First-principles data

We ran mBEEF on ordered Ba₀.₅Sr₀.₅Si₂ (P2/m, #10) and found that its density of states within about 0.4 eV of the Fermi level is 0.173 states/eV per atom and its energy of mixing from BaSi2 and SrSi2 in the P-3m1 structure is 3.518 meV/atom.
We ran DFT (r2SCAN) on Ga₅P₃STe₂ (Pmm2, #25) and found that its isochoric specific heat at 298 K is 0.341 J/(g K).